Simulation summary

At the r²SCAN+rVV10 level, CdI2-type germanium ditelluride shows a magnetic moment per formula unit of 0.00 μB. At the r²SCAN+rVV10 level, TiO4C (#43) shows a total spin moment of 0.00 μB/formula unit. At the r2SCAN meta-GGA level, WSi2N4 (#194) shows a total spin moment per formula unit of 0.00 μB. According to r2SCAN meta-GGA, orthorhombic nickel diselenide has a total spin moment per formula unit of 0.00 μB.